Q: What does rev-vdW-DF2 give for CuIrBr6 [#12] (lattice parameters set to CuIrCl6 values)?
A: The mean distance to the nearest neighbour is 2.421 Å and the mean distance from the Br site to its first shell of neighbours is 2.435 Å.

Task: estimate the HSE06 result for CdIn2SnP4 [#121].
Answer: theoretical band gap 1.30 eV

Q: What does PBEsol give for Y3LuC3 [#9]?
A: The hole mass (harmonic mean over directions) is 0.148 m_e.

Task: estimate the r2SCAN+U shifted to the HSE06 gap result for MnSbO2(PO4) [#60].
Answer: refractive index at 589 nm (along a) 1.89, refractive index at 589 nm (along b) 1.89 and refractive index at 589 nm (along c) 1.90

Task: estimate the r2SCAN+U result for Tl2CdFeF6 [#71].
Answer: energy above hull 0.0 meV/atom, density 7.26 g/cm³ and formation energy with spin-orbit coupling -2.254 eV/atom

Q: What does r2SCAN give for Ba3LaO4 [I4/mmm]?
A: The wavelength (dip in reflectance) is 660 nm and the reflectance (dip in reflectance) is 1 %.

Q: What does PBEsol give for AgHg2Ga [#160]?
A: The lowest optical phonon at the zone centre (negative if imaginary) is 36.22 cm⁻¹.

Task: estimate the r2SCAN result for ordered GaAs0.75P0.25 [#215].
Answer: formation energy -0.46 eV/atom